First-principles data

| crystal | symmetry | system | method | remark | result |
|---|---|---|---|---|---|
| LiBaBiI5Cl | #1 | - | DD-r2SCANH | - | computed band gap 3.89 eV |
| tetragonal MoO2(100)/cubic Cu3TaS4(110) contact, lattice match 2 | - | - | r2SCAN+rVV10 with HSE06 band edges | this method failed a lab check: a barrier's change between two metals on one substrate | electron barrier 1.70 eV; hole barrier 1.15 eV |
| Hf2Ru | #164 | - | r2SCAN+rVV10 | - | volume 18.0 Å³/atom |
| SnS | #186 | - | r2SCAN+rVV10 | - | field gradient Vzz (Sn) -11.8 ×10²¹ V/m²; field gradient's asymmetry (Sn) 0.00; field gradient Vzz (S) -1.90 ×10²¹ V/m²; field gradient's asymmetry (S) 0.00; quadrupole coupling size (S) 3.19 MHz; highest NQR line (S) 1.59 MHz |
| elpasolite Cs2NaBiF6 | - | conduction-band electrons | r2SCAN+SOC | - | Seebeck coefficient at 300 K (doping 1e+18 per cm³) -584 μV/K; Seebeck coefficient at 300 K (doping 1e+19 per cm³) -387 μV/K; Seebeck coefficient at 300 K (doping 1e+20 per cm³) -198 μV/K; Seebeck coefficient at 300 K (doping 1e+21 per cm³) -63 μV/K |
| open-framework Si (Si24) | - | at 600 K | DFT-r2SCAN | - | lattice thermal conductivity 27 W/(m K); isotopically pure lattice thermal conductivity 28 W/(m K); lattice thermal conductivity in 100 nm grains 13 W/(m K); lattice thermal diffusivity 15 mm²/s; isochoric heat capacity 1.80 MJ/(m³ K); heat capacity weighted anharmonic linewidth percent of frequency 0.81 |
| La4Pd2Ag5 | #10 | - | DFT-r2SCAN | - | width of hyperbolic range 0.00 eV; mean interband ε2 from 800 to 2500 nm 38 |
| Y2Ni2Ag | #127 | - | DFT-r2SCAN | - | bulk modulus 86 GPa |
| SrCa3O4 | #221 | p-type transport | HSE06+SOC | - | Seebeck coefficient at 900 K (doping 1e+18 per cm³) 843 μV/K; Seebeck coefficient at 900 K (doping 1e+19 per cm³) 644 μV/K; Seebeck coefficient at 900 K (doping 1e+20 per cm³) 447 μV/K; Seebeck coefficient at 900 K (doping 1e+21 per cm³) 254 μV/K |
| MnAu4 | #139 | - | DFT-r2SCAN | - | energy of formation -0.14 eV/atom |
| LiNb3O8 | #14 | conduction-band electrons | r2SCAN+SOC | The electrons are so heavy that they may hop rather than move in bands, which the calculation assumes | highest power factor over relaxation time (300 K) 6.4 ×10¹⁰ W/(m K² s); highest power factor over relaxation time (600 K) 8.4 ×10¹⁰ W/(m K² s) |
| V2Ni6Cu | #136 | - | DFT-r2SCAN | - | mean Bader basin volume (V) 9.2 Å³; mean Bader basin volume (Ni) 11.5 Å³; mean Bader basin volume (Cu) 11.2 Å³ |
| Tl2VCl4 | I4/mmm | - | r2SCAN+U+rVV10 shifted to the HSE06 gap | - | refractive index at long wavelengths 1.99; electronic permittivity 3.96; refractive index at 589 nm 2.05; birefringence at long wavelengths 0.026; birefringence at 589 nm 0.029; Abbe number 24 |
| yavapaiite-type BaGe(PO4)2 | #12 | conduction-band electrons | r2SCAN+SOC | - | Seebeck coefficient at 600 K (doping 1e+18 per cm³) -551 μV/K; Seebeck coefficient at 600 K (doping 1e+19 per cm³) -355 μV/K; Seebeck coefficient at 600 K (doping 1e+20 per cm³) -184 μV/K; Seebeck coefficient at 600 K (doping 1e+21 per cm³) -93 μV/K |
| Zn4Be3Ge3O13 | #218 | - | DFT-r2SCAN | - | energy of formation -2.04 eV/atom |
| LaCuSi2 | #63 | - | DFT-r2SCAN | - | permittivity at 633 nm (ε1) -1.6; permittivity at 633 nm (ε2) 21 |